1. Al3 Sc1 Zr12 (P4/mmm): r²SCAN cell volume (16 atoms) 346.1 Å³
2. Bi1 Lu2 Sb1 (R-3m): HSE06 conventional cell volume (hexagonal axes) 349.7 Å³, number of atoms in the cell 12
3. Al1 In1 N2 (Cmmm): PET-MAD-S 1.6 (machine-learned potential) cell volume V 213.1 Å³, number of formula units Z 4, volume per atom 13.32 Å³
4. C1 Cs1 N1 O1 (R3m): MACE-MPA-0 (machine-learned potential) cell volume (hexagonal axes) 325.7 Å³, number of formula units Z 3
5. manganese diselenide (Pa-3): MACE-MPA-0 (machine-learned potential) volume of the unit cell 227.2 Å³, number of formula units Z 4
6. Al2 Ca1 S1 Te3 (R3m): r²SCAN volume of the conventional unit cell (hexagonal axes, Z = 3) 657.7 Å³
7. Au4 Pd5 Sn3 (P3m1): PBEsol unit cell volume (Z = 1) 202.3 Å³, volume per atom 16.86 Å³
8. tetragonal bismuth(III) oxybromide: HSE06 unit cell volume (6 atoms) 140.0 Å³